DFT results

Hg2(H4TeO6)(H6TeO6)·2H2O in P-1, #2 | HSE06 | calculated E_g 4.27 eV
Mg5CdTe6 in P31m | GW (G₀W₀@PBEsol) | calculated E_g 3.18 eV
Pb2Na2S3 in C2/m, #12 | HSE06 | calculated E_g 1.94 eV
Am3O3S in R-3 | r²SCAN | calculated E_g 0.00 eV
SnZn2Pt in P63/mmc, #194, in the unit cell of PtZn2Ge | LDA | calculated E_g 0.00 eV
SrPtZn2 in R-3m | r²SCAN | calculated E_g 0.00 eV
ordered Mg0.5Cd0.5S in Pmmn, #59 | HSE06 | calculated E_g 2.22 eV
Al4Mn4WCr3Mo4 in P-43m, #215 | r²SCAN (remark: doubtful: the cell isn't fully relaxed) | calculated E_g 0.00 eV
V4Y3DyO16 in C222, #21 | HSE06 (remark: 4f levels left out) | calculated E_g 4.49 eV
wurtzite-stannite Cu2CdGeS4 in Pmn21 | HSE06 | calculated E_g 1.68 eV; vs measured: band gap = 2.05 eV (orthorhombic)
In3AgLa4 in P4/mmm, #123 | r²SCAN | calculated E_g 0.00 eV
Ac2PrRb3S6 in C2/m, #12 | HSE06 (remark: 4f levels left out) | calculated E_g 3.51 eV
Ir4Cu3CaO12 in Im-3, #204 | HSE06 | calculated E_g 0.00 eV
Ga3Sn(BO3)4 in R32 | HSE06 | calculated E_g 0.87 eV
Fe3Mn2 in Fmmm, #69, external pressure of 12 GPa | PBEsol | calculated E_g 0.00 eV
TiPaK2Te4 in P2/m, #10 | r2SCAN+rVV10 | calculated E_g 0.00 eV